Calculated properties

Calculations on Nb4GaSiC2 (P-6m2) with DFT (r2SCAN) yield a n(Nb 4d) per atom summed over filled states of 4.1, a barycentre of the filled part of the Nb 4d band referenced to the Fermi energy of -3.28 eV, a n(Ga 4s) per atom summed over filled states of 1.1, a barycentre of the filled part of the Ga 4s band referenced to the Fermi energy of -6.43 eV, a n(Ga 4p) per atom summed over filled states of 2.1 and a barycentre of the filled part of the Ga 4p band referenced to the Fermi energy of -2.85 eV.

Calculations on Tl6I5F (C2/m) with r2SCAN+rVV10 yield a n(Tl 6s) per atom summed over filled states of 1.9, a band center ε_6s − E_VBM of occupied Tl states of -4.24 eV, a n(Tl 6p) per atom summed over filled states of 0.8, a band center ε_6p − E_VBM of occupied Tl states of -2.58 eV, a n(I 5p) per atom summed over filled states of 5.2 and a band center ε_5p − E_VBM of occupied I states of -1.65 eV.